Calculated properties

Calculations on NaCdAs(110) in #216 (13.8 Å film) with PET-OMAD-S (machine-learned potential) yield a surface energy σ of 0.36 J/m2.

Calculations on I4/mmm WSi2(001) on P63/mmc MoS2(0001), fit 2 with r²SCAN+rVV10 yield a shortest nearest-neighbour distance across the interface of 2.49 Å and an interfacial dipole shift of -0.318 eV.

With SCAN+rVV10, we obtain for Ta4CoNi in Cmme (1 + 1 superlattice) an E_f of -0.23 eV per atom.

Calculations on an As atom occupying an O lattice site (AsO) (4-fold site) in Bi3InO6 in #148 (1 in 24) with DD-PBE0 yield a calculated highest occupied to lowest unoccupied eigenvalue gap of 1.441 eV, a cell spin magnetic moment of 1 Bohr magnetons and a maximum local spin moment of 0.378 Bohr magnetons.

With DFT (r2SCAN), we obtain for Li3LaAs2 in #164 a Frohlich constant for electrons of 0.798, an electron polaron stabilization energy of 23 meV, a conduction-band polaron mass of 0.41 m0, a Fröhlich coupling constant α for holes of 1.22, a polaronic binding energy of a hole of 35 meV and a polaron mass for holes of 0.83 m0.

With r²SCAN+rVV10, we obtain for amorphous Hf0.46Al0.25Zr0.17Si0.12Ox (remark: a learned potential made the glass) an isochoric specific heat capacity from harmonic phonons at 100 K of 0.141 J g⁻¹ K⁻¹, an isochoric specific heat capacity from harmonic phonons at 150 K of 0.219 J g⁻¹ K⁻¹, an isochoric specific heat capacity from harmonic phonons at 200 K of 0.283 J g⁻¹ K⁻¹, an isochoric specific heat capacity from harmonic phonons at 250 K of 0.333 J g⁻¹ K⁻¹, an isochoric specific heat capacity from harmonic phonons at room temperature of 0.370 J g⁻¹ K⁻¹ and an isochoric specific heat capacity from harmonic phonons at 400 K of 0.421 J g⁻¹ K⁻¹.

Calculations on Cu2ZnSiS4 (copper zinc silicon sulfide) in #31 with r²SCAN+SOC yield an undoped thermopower at 900 K with ∇T along a of -672 μV/K, a thermopower S (undoped, b direction, 900 K) of -830 μV/K and an undoped thermopower at 900 K with ∇T along c of -682 μV/K.

Calculations on W2CoNiSi2 in #166 with PET-OMat-S (machine-learned potential) yield an average volume per atom of 14.8 Å^3/atom.